{"compound": "Ba5Al", "space_group": "P4/mmm", "method": "r²SCAN", "volume of the unit cell (Z = 1) [Å³]": 338.6, "volume per atom [Å³]": 56.43}